Simulation summary

| formula | space group | theory | volume of the conventional unit cell (Z = 4) [Å³] |
|---|---|---|---|
| tetragonal zinc nitride fluoride | I4₁/amd, No. 141 | SevenNet-l3i5 (machine-learned potential) | 184.4 |